Ag2HgSiSe2S2 (C2, monoclinic) by DFT-r2SCAN -> wavenumber of the highest-lying longitudinal polar phonon 524 cm-1
SrAg2SnSe2S2 (C2, monoclinic) by r2SCAN and r2SCAN+rVV10 -> wavenumber of the highest-lying longitudinal polar phonon 363 cm-1
C2H14F2Fe2N2O10S2 (P-1, triclinic) by r2SCAN+U+rVV10 and HSE06 -> wavenumber of the highest-lying longitudinal polar phonon 3634 cm-1
ZnInGaTe2Se2 (P1) by r2SCAN and r2SCAN+rVV10 -> wavenumber of the highest-lying longitudinal polar phonon 248 cm-1
SnWO4 (P213) by DFT-r2SCAN -> wavenumber of the highest-lying longitudinal polar phonon 972 cm-1
ZrTiO4 (I41/a) by DFT-r2SCAN -> wavenumber of the highest-lying longitudinal polar phonon 839 cm-1
Ba4Ag4Si2Te9 (Pbam, orthorhombic) by r2SCAN and r2SCAN+rVV10 -> wavenumber of the highest-lying longitudinal polar phonon 374 cm-1
ZnCr2Se4 (Fd-3m, cubic) by r2SCAN and HSE06 -> wavenumber of the highest-lying longitudinal polar phonon 297 cm-1